First-principles data

crystal	symmetry	system	theory	average volume per atom [Å^3/atom]
CaPt₂Al	P6₃/mmc, no. 194	-	r²SCAN	19.2
Ca4PdPt2	R-3m	-	r²SCAN	23.9
BaSrZrSnO₆	F-43m, no. 216	-	r²SCAN+rVV10	14.0
L12 PtNi₃	Pm-3m, no. 221	+1.5% [110] uniaxial strain	PET-OMat-S (machine-learned potential)	12.2
Zr2NiSb	Amm2	-	DFT-LDA	18.9
SrCu₆Ge₂	P4/mmm, no. 123	-	r²SCAN	15.4
CuSn3As4	Pmn21	-	r²SCAN+rVV10	26.2
Sc₃Tl₂InTe₆	C2/m, no. 12	-	r²SCAN	31.6
RbBeSbTe3	P21/m	-	r²SCAN+rVV10	34.4
BaAu₂Al₂	P4/nmm, no. 129	-	MACE-MPA-0 (machine-learned potential)	23.3
Mo2SSe3	C2/m	-	r²SCAN+D3(BJ)	19.9
Sc₂HfPd₃	Cmmm, no. 65	-	r²SCAN	18.1